Compound; Symmetry; Method; Result; lab value
α-FeSO4; Cmcm; HSE06 hybrid DFT; magnitude of the largest Fe magnetic moment within atomic spheres 3.46 μ_B; ordered moment 4.1 μB (orthorhombic, for Fe, 4.2 K)
BeRu3Ti4; Im-3m; r2SCAN meta-GGA; D(E) averaged from about 0.4 eV below to about 0.4 eV above E_F 0.300 states/eV per atom; -